Computed values

When intermetallic YNiGa2Al2 [#63] is calculated with r²SCAN, the volume-normalized absorption cross section of a small nanosphere in water (400–700 nm) is 12 μm²/μm³ and the volume-normalized absorption cross section of a small nanosphere in water (700–1350 nm) is 4.3 μm²/μm³.